First-principles data

[r2SCAN+rVV10] orthorhombic Ba2TmInSe5 in Cmc21, orthorhombic, temperature: 600 K: phonon frequency below which 50% of the heat is carried for a grain size of 100 nm = 40 cm-1, phonon frequency below which 90% of the heat is carried for a grain size of 100 nm = 97 cm-1
[r2SCAN+rVV10] tetragonal Ni6SbTe2 in I4mm, tetragonal: shear modulus μ = 50 GPa, E = 132 GPa